Q: What does r2SCAN+SOC give for tetragonal Rh3Sn [#139]?
A: The magnetocrystalline anisotropy K is -0.76 MJ/m³, the anisotropy energy E_ani is -0.096 meV per magnetic atom and the spin magnetization is 0.16 T.

Task: estimate the r2SCAN+SOC result for orthorhombic SrCaMnTe3 [#63].
Answer: magnetocrystalline anisotropy K 0.17 MJ/m³ and anisotropy energy E_ani 0.21 meV per magnetic atom